DFT results

[LDA] tetragonal Al4Pd5Mg [P4/mmm]: conventional cell volume = 140.9 Å³, number of atoms in the cell = 10, volume per atom = 14.09 Å³
[r2SCAN] rhombohedral Ba3Tl4O9 [R3]: unit cell volume (hexagonal axes) = 815.5 Å³, number of formula units Z = 3
[optPBE-vdW] orthorhombic Ti3SiGe [Cmcm]: unit cell volume = 337.9 Å³, number of atoms in the cell = 20
[vdW-DF3-opt2] cubic AlP: unit cell volume = 165.1 Å³, number of formula units Z = 4
[r2SCAN] La2Zr3Zn2 [R3m]: unit cell volume (hexagonal axes, 21 atoms) = 520.6 Å³
[TPSS] hexagonal AlAg [P-6m2]: volume of the unit cell = 32.86 Å³, number of formula units Z = 1
[HSEsol] tetragonal CuIr3Hf2Si4 [P-4m2]: volume of the conventional unit cell (Z = 1) = 150.2 Å³
[PBEsol] tetragonal Ga4InLiSe8 [P-42m]: conventional cell volume (14 atoms) = 346.3 Å³
[r2SCAN] tetragonal LaCaSi4 [I-4m2]: cell volume V (12 atoms) = 256.3 Å³
[WC] Cd2SeTe [P3m1]: volume of the conventional unit cell = 125.2 Å³, number of atoms in the cell = 4
[PBE] Sr2TiNbO6 [P4/mmm]: unit cell volume = 128.6 Å³, number of atoms in the cell = 10
[Stillinger-Weber (force field)] orthorhombic Hg2Cd4SeSTe4 [C222]: unit cell volume = 747.9 Å³, number of atoms in the cell = 24
[r2SCAN] cubic Zn3Ni12Ti [Im-3m]: cell volume V (Z = 2) = 355.2 Å³
[r²SCAN+rVV10] RbGd3O4F2 [P-3]: cell volume V (Z = 3) = 476.7 Å³
[PBEsol] trigonal MoNbN2 [P-3m1]: volume of the unit cell (Z = 1) = 40.73 Å³, volume per atom = 10.18 Å³
[r2SCAN] monoclinic AlGa3N4 [Cm]: unit-cell volume (16 atoms) = 178.1 Å³, volume per atom = 11.13 Å³
[r2SCAN] trigonal V2BaO6 [P-31m]: cell volume = 122.6 Å³, number of formula units Z = 1
[r2SCAN] BaCr2AsO10 [P-1]: unit cell volume = 414.1 Å³, number of formula units Z = 2, volume per atom = 14.79 Å³
[PBEsol] orthorhombic Pd8NbTi3 [Immm]: conventional cell volume (Z = 2) = 362.1 Å³
[PBE] orthorhombic TiPbLi2Se4 [Pmm2]: cell volume V = 187.1 Å³, number of formula units Z = 1, volume per atom = 23.39 Å³
[PET-OMAD-S (machine-learned potential)] cubic ZnAuPdSc [F-43m]: conventional cell volume (16 atoms) = 258.0 Å³
[LAK] trigonal GaInN2 [P3m1]: unit-cell volume (8 atoms) = 111.8 Å³, volume per atom = 13.97 Å³
[r²SCAN+rVV10] triclinic C11H12Cl2 [P-1]: unit cell volume = 489.0 Å³, number of atoms in the cell = 50
[LAK] tetragonal Li2KSeCl [I4mm]: unit cell volume (Z = 2) = 230.9 Å³
[PBEsol] hexagonal AlAuPtY3Mg3 [P-6]: unit cell volume (9 atoms) = 198.5 Å³, volume per atom = 22.05 Å³
[r2SCAN] orthorhombic Ga4BAs2Sb3 [Imm2]: unit cell volume (20 atoms) = 479.7 Å³
[N12] tetragonal PbCdCu2Te4 [I-42m]: volume of the conventional unit cell = 491.8 Å³, number of formula units Z = 2
[HSE06+D3] tetragonal CS2 [P42/mnm]: unit-cell volume = 186.2 Å³, number of atoms in the cell = 6
[optB86b-vdW] tetragonal Zn5S2Se3 [I-4m2]: volume of the conventional unit cell (20 atoms) = 433.9 Å³, volume per atom = 21.70 Å³
[PET-OMat-S (machine-learned potential)] marcasite-type FeSe2 [Pnnm]: unit-cell volume (Z = 2) = 99.56 Å³
[r2SCAN] HfZr6In [P4/mmm]: unit cell volume = 182.8 Å³, number of atoms in the cell = 8
[PBE] trigonal ZnCdO2 [P3m1]: unit cell volume (4 atoms) = 57.86 Å³